{"compound": "C13H10BrN3O", "space_group": "P-1", "method": "r2SCAN+rVV10 shifted to the HSE06 gap", "refractive index at 589 nm in a direction 11° from the a axis": 1.66, "refractive index at 589 nm at 30° to the c axis": 1.84, "n (λ = 589 nm, E at 15° to b)": 2.14}
{"compound": "TlBiSeCl2", "space_group": "Cmcm", "method": "r2SCAN+rVV10 shifted to the HSE06 gap", "RI at 589 nm (along a)": 2.89, "refractive index along the b axis at 589 nm": 2.63, "refractive index along the c axis at 589 nm": 3.05}
{"compound": "Ag₂CuMnO₄", "space_group": "P2/m, monoclinic", "method": "r2SCAN+U shifted to the HSE06 gap", "refractive index approximately perpendicular to (001) at a wavelength of 589 nm": 2.81, "refractive index at 589 nm in a direction 7° from the a axis": 3.12, "refractive index along the b axis at 589 nm": 3.13}
{"compound": "C₁₀H₉Cl₂N₃Zn", "space_group": "P1̄, triclinic", "method": "r2SCAN+rVV10 shifted to the HSE06 gap", "refractive index at 589 nm in a direction 23° from the a axis": 1.61, "n (λ = 589 nm, E at 34° to b)": 1.94, "refractive index at 589 nm at 45° to the c axis": 2.15}
{"compound": "Hf₂O₆Ti", "space_group": "P4₂/mnm, tetragonal", "method": "r2SCAN shifted to the HSE06 gap", "n(E ⊥ c) at 589 nm": 2.16, "refractive index along the c axis at 589 nm": 2.28}
{"compound": "ordered KHg₀.₅Zn₀.₅Br₃", "space_group": "R3, rhombohedral", "method": "r2SCAN+rVV10 shifted to the HSE06 gap", "n(E ⊥ c) at 589 nm": 2.00, "refractive index along the c axis at 589 nm": 1.79}
{"compound": "Ce2(C3H2O6)3·6H2O", "space_group": "R32", "method": "r2SCAN+rVV10 shifted to the HSE06 gap", "n(E ⊥ c) at 589 nm": 1.53, "refractive index along the c axis at 589 nm": 1.49}
{"compound": "Cu₃S₃Sb", "space_group": "P2₁2₁2₁, orthorhombic", "method": "r2SCAN shifted to the HSE06 gap", "RI at 589 nm (along a)": 3.33, "refractive index along the b axis at 589 nm": 3.13, "refractive index along the c axis at 589 nm": 3.46}
{"compound": "AsBi₃S₃Te₃", "space_group": "R3m, rhombohedral", "method": "r2SCAN+rVV10 shifted to the HSE06 gap", "n(E ⊥ c) at 589 nm": 6.78, "refractive index along the c axis at 589 nm": 5.22}
{"compound": "AsMgO₆Sb", "space_group": "P3̄1c, trigonal", "method": "r2SCAN shifted to the HSE06 gap", "n(E ⊥ c) at 589 nm": 1.90, "refractive index along the c axis at 589 nm": 1.81}
{"compound": "C₁₀H₁₂O₁₄Y₂", "space_group": "P1̄, triclinic", "method": "r2SCAN+rVV10 shifted to the HSE06 gap", "refractive index at 589 nm in a direction 22° from the a axis": 1.60, "n (λ = 589 nm, E at 17° to b)": 1.64, "refractive index at 589 nm at 27° to the c axis": 1.72}
{"compound": "Na4LiOsO6", "space_group": "C2/m", "method": "r2SCAN shifted to the HSE06 gap", "refractive index along the b axis at 589 nm": 0.94, "refractive index at 589 nm in a direction 3° from the a axis": 1.85, "refractive index approximately perpendicular to (001) at a wavelength of 589 nm": 2.21}
{"compound": "C18H15NO4", "space_group": "P-1", "method": "r2SCAN+rVV10 shifted to the HSE06 gap", "n (λ = 589 nm, E at 35° to b)": 1.54, "refractive index at 589 nm in a direction 39° from the a axis": 2.11, "refractive index at 589 nm at 26° to the c axis": 2.27}
{"compound": "F₂Fe₃O₄", "space_group": "C2/m, monoclinic", "method": "r2SCAN+U shifted to the HSE06 gap", "refractive index at 589 nm normal to the bc plane": 2.25, "refractive index along the c axis at 589 nm": 2.56, "refractive index along the b axis at 589 nm": 2.93}
{"compound": "GaLaS₄Sr", "space_group": "P2₁/m, monoclinic", "method": "r2SCAN+rVV10 shifted to the HSE06 gap", "refractive index along the b axis at 589 nm": 2.43, "refractive index at 589 nm at 43° to the c axis": 2.45, "refractive index at 589 nm in a direction 26° from the a axis": 2.48}
{"compound": "As₃Fe₂Li₃O₁₂", "space_group": "P2₁/c, monoclinic", "method": "r2SCAN+U shifted to the HSE06 gap", "refractive index at 589 nm in a direction 46° from the a axis": 1.85, "refractive index along the b axis at 589 nm": 1.86, "refractive index at 589 nm at 11° to the c axis": 1.88}